DFT results

## Sr2ZrTiO6 in P4mm, no. 99
rigid-ion Morse (force field) results
remark: doubtful
unit-cell volume: 133.1 Å³
number of formula units Z: 1

## B1 cesium bromide
DFT (r2SCAN) results
unit-cell volume (8 atoms): 392.4 Å³

## LiCrTeS in I41md, no. 109
DFT-PBE results
cell volume: 611.2 Å³
number of atoms in the cell: 32

## KMo3S3 in P63/m, no. 176
DFT (r2SCAN) results
unit cell volume (14 atoms): 300.3 Å³

## Sn4S6TeSe in Cm, no. 8
r2SCAN+D3(BJ) results
unit cell volume: 606.6 Å³
number of formula units Z: 2
volume per atom: 25.27 Å³

## MnFe(PO4)2 in P21/m, no. 11
r2SCAN+U results
conventional cell volume (24 atoms): 273.4 Å³

## Gd2RuO6 in C2/c, no. 15
DFT (r2SCAN) results
unit cell volume: 946.1 Å³
number of formula units Z: 8

## Mn2NbAl in Fm-3m, no. 225
DFT-PBEsol results
cell volume V (Z = 4): 208.5 Å³

## cobalt diphosphide in P21/c, no. 14
revTPSS results
unit cell volume (12 atoms): 152.0 Å³
volume per atom: 12.67 Å³

## TiTeH2 in Cm, no. 8
MS-PBEl results
volume of the unit cell: 96.52 Å³
number of atoms in the cell: 8
volume per atom: 12.07 Å³

## U2PN2 in P-3m1, no. 164
DFT-PBEsol results
volume of the conventional unit cell (Z = 1): 77.58 Å³

## Mg2Pt4B in Cmmm
DFT (r2SCAN) results
unit cell volume: 208.9 Å³
number of atoms in the cell: 14

## V2CuSi in P4/mmm, no. 123
DFT-PBEsol results
unit-cell volume (4 atoms): 48.92 Å³

## HfNiAu in P-6m2, no. 187
DFT (r2SCAN) results
unit cell volume: 49.38 Å³
number of formula units Z: 1
volume per atom: 16.46 Å³

## Li8BaAl in R-3m
DFT (r2SCAN) results
volume of the conventional unit cell (hexagonal axes, Z = 3): 735.6 Å³
volume per atom: 24.52 Å³

## AlB2N3 in Fmm2, no. 42
rVV10 results
volume of the unit cell (Z = 4): 249.9 Å³

## YAuAl4Si2 in R-3m, no. 166
DFT (r2SCAN) results
conventional cell volume (hexagonal axes): 464.9 Å³
number of formula units Z: 3
volume per atom: 19.37 Å³

## SnSi2GeSe8 in C2, no. 5
DFT-PBEsol results
conventional cell volume: 653.5 Å³
number of formula units Z: 2

## AlGaPSb in Pm, no. 6
DFT (r2SCAN) results
volume of the unit cell: 195.4 Å³
number of atoms in the cell: 8
volume per atom: 24.43 Å³

## NiCu3 in Pm-3m
DFT (r2SCAN) results
unit-cell volume: 44.52 Å³
number of formula units Z: 1
volume per atom: 11.13 Å³

## MnFe2Ga in P4/mmm, no. 123
PET-OMat-S (machine-learned potential) results
remark: not the ground state
volume of the unit cell (8 atoms): 97.93 Å³

## InAlO3 in P63/mmc
DFT (LDA) results
volume of the unit cell (Z = 2): 107.0 Å³
volume per atom: 10.70 Å³

## Rb3K2AgSb2 in R-3m, no. 166
r2SCAN+SOC results
unit cell volume (hexagonal axes, Z = 3): 943.6 Å³

## VPd2Zn in Cmmm, no. 65
SevenNet-0 (machine-learned potential) results
volume of the unit cell: 117.9 Å³
number of formula units Z: 2
volume per atom: 14.73 Å³

## CdIn2GeAs4 in I-42m, no. 121
DFT (r2SCAN) results
unit cell volume: 429.8 Å³
number of formula units Z: 2
volume per atom: 26.86 Å³

## Mn2SeS in I-42d, no. 122
hybrid DFT (HSE06) results
cell volume: 381.9 Å³
number of formula units Z: 4
volume per atom: 23.87 Å³

## AlGa3AsP3 in R3m, no. 160
DFT-PBE results
unit cell volume (hexagonal axes): 524.1 Å³
number of atoms in the cell: 24
volume per atom: 21.84 Å³

## CsLaBi2O7 in P4/mmm, no. 123
DFT-PBE results
volume of the unit cell: 200.9 Å³
number of atoms in the cell: 11
volume per atom: 18.26 Å³

## Li3TaSe4 in P-43m, no. 215
DFT-PBEsol results
unit-cell volume: 238.9 Å³
number of atoms in the cell: 8
volume per atom: 29.86 Å³

## Mg2Zn4Se3Te3 in P3m1, no. 156
DFT-PBE results
unit-cell volume (12 atoms): 341.2 Å³

## InGaSnO5 in P2/m, no. 10
DFT (r2SCAN) results
unit cell volume: 410.2 Å³
number of atoms in the cell: 32

## K2MnVO5 in Ima2
r2SCAN+U results
unit cell volume: 533.9 Å³
number of atoms in the cell: 36